DFT results

| Formula | Theory | Bare Drude plasma energy [eV] | Lowest principal unscreened plasma frequency [eV] | Position of the lowest plasmon resonance [eV] | Absorptance averaged over the solar spectrum in the opaque limit [%] | Energy width ΔE of the hyperbolic window [eV] |
|---|---|---|---|---|---|---|
| platinum cobaltate delafossite | r2SCAN+U | 4.85 | 0.18 | 5.48 | 49 | 1.06 |